{"compound": "trigonal SrTa26C27", "space_group": "P-3m1", "method": "r2SCAN", "magnetic moment per formula unit [μB]": 0.00}
{"compound": "tetragonal Pu2BiSb", "space_group": "P4/mmm", "method": "r2SCAN", "remark": "another spin order may be lower", "total spin moment [μB per formula unit]": 10.03}